1. AlGa2 (#123): r2SCAN unscreened Drude plasma frequency ħω_p 10.63 eV, unscreened plasma energy (minimum over polarisation directions) 10.02 eV, lowest plasmon energy 14.21 eV, −ε′/ε″ (633 nm) 1.8, fraction of incident sunlight absorbed by an opaque specimen 15 %, visible light transmission (VLT) through a 10 nm film 16 %
2. LiB (#194): r2SCAN unscreened Drude plasma frequency ħω_p 4.89 eV, unscreened plasma energy (minimum over polarisation directions) 2.56 eV, lowest plasmon energy 7.21 eV, −ε′/ε″ (633 nm) 1.6, fraction of incident sunlight absorbed by an opaque specimen 53 %, visible light transmission (VLT) through a 10 nm film 56 %